Mg3 Pd2 Rh1 (P4/mmm), (100) facet, top layer a half layer of Mg, then RhPd2; r2SCAN; tensile surface stress τ averaged over in-plane directions: 1.2 N/m
Fe6 Ge6 Zr1 (P6/mmm), (0001) facet, top layer a half layer of Ge, then Ge; r2SCAN; tensile surface stress τ averaged over in-plane directions: 2.7 N/m
Ba1 Ga4 (I4/mmm), (001) facet, top layer a half layer of Ba, then Ga; r2SCAN; tensile surface stress τ averaged over in-plane directions: 1.2 N/m
Tl (P63/mmc), (10-10) surface, ending in Tl over Tl; r2SCAN; tensile surface stress τ averaged over in-plane directions: 0.3 N/m